Calculations on SnGe$_5$Pb$_2$ (Pmm2, No. 25) (-2.25% strain applied along the [001] axis) with MACE-MPA-0 (machine-learned potential) yield a strain energy per atom of 1.240 meV atom⁻¹ and an axial stress under uniaxial loading (tensile positive) of -0.591 GPa.

Calculations on NiN$_6$H$_{18}$I$_6$ (C2/c, No. 15) with r2SCAN+U+rVV10 yield a nickel electric field gradient (V$_{zz}$) of 1.31 ×10²¹ V/m², a quadrupole asymmetry parameter for nickel of 0.02, an absolute value of eQV_zz/h at the nickel nucleus of 5.12 MHz and a highest ν$_{NQR}$(Ni) of 2.56 MHz.

With r2SCAN+rVV10, we obtain for SnGeO3 (R-3) a formation enthalpy of -1.72 eV per atom.

Calculations on Pd$_4$SrO$_8$ (R$\bar{3}$m, No. 166) (+3% biaxial strain parallel to (0001)) with PET-MAD-S 1.6 (machine-learned potential) yield a volume of 15.2 Å3/atom.

Calculations on CsMgTiF6 (Imma) with r2SCAN+U yield an average Bader volume per Cs atom of 37.9 Å³, an average Bader volume per Mg atom of 4.4 Å³, an average Bader volume per Ti atom of 8.0 Å³ and an average Bader volume per F atom of 15.2 Å³.

With r2SCAN+rVV10, we obtain for Cd(C$_4$H$_3$N$_2$Cl)$_2$(SCN)$_2$ (P$\bar{1}$, No. 2) a ΔE$_{hull}$ of 349 meV atom⁻¹, an energy of cohesion of 4.79 eV per atom and a crystallographic density D$_x$ of 1.97 g/cm3.

With r2SCAN+rVV10, we obtain for Ba$_3$As$_4$(101) surface (Fdd2, No. 43) (terminated by 2 As over 3 Ba, from the bulk band edges) a surface electron affinity (EA) of 3.08 eV.

Calculations on BiK$_2$CsCl$_6$ (C2/c, No. 15) with r2SCAN+rVV10 shifted to the HSE06 gap yield a direct optical absorption onset E$_{onset}$ at 1 μm⁻¹ of 4.83 eV, a theoretical energy difference ΔE (absorption onset minus band gap) of 0.03 eV, a direct optical absorption onset E$_{onset}$ at 10 μm⁻¹ of 5.00 eV, an absorption coefficient at 589 nm from direct transitions of 0.00 per μm and a photovoltaic efficiency limit of a 0.5 μm film from direct optical transitions of 0.0 %.